DFT-r2SCAN gives Pd6SnBi (P4/mmm, No. 123) a g(EF) of 0.38 per eV per atom.